Calculations on TcPaH5 (space group Immm, no. 71) with DFT-r2SCAN yield a Pa 6d orbital occupancy per atom of 2.6, a mean energy of the filled protactinium 6d states measured from the Fermi level of -5.13 eV, a Pa 5f orbital occupancy per atom of 1.8, a mean energy of the filled protactinium 5f states measured from the Fermi level of -2.02 eV, a Tc 4d orbital occupancy per atom of 6.2 and a mean energy of the filled technetium 4d states measured from the Fermi level of -2.79 eV.
Calculations on Lu2CsF7 (space group Cmmm, no. 65) with DFT-r2SCAN yield an electric field gradient Vzz at Cs of -9.81 ×10²¹ V/m², an EFG asymmetry parameter η at the Cs site of 0.72, a Cs quadrupolar coupling magnitude of 0.814 MHz, a highest zero-field quadrupole resonance frequency of the Cs nuclei of 0.165 MHz, an electric field gradient Vzz at Lu of -7.18 ×10²¹ V/m² and an EFG asymmetry parameter η at the Lu site of 0.95.